DFT results

formula & symmetry & theory & theoretical band gap by G0W0, before the exciton [eV] \\
\hline
cubic CaTiO3 & Pm-3m, No. 221 & G0W0 from r²SCAN, before the exciton & 3.74 \\